## VPaPbO5 in C2/c, No. 15
r2SCAN results
unsigned on-site spin magnetic moment (V, w/ SOC): 1.36 μB
total spin magnetization with SOC: 1.97 μB per formula unit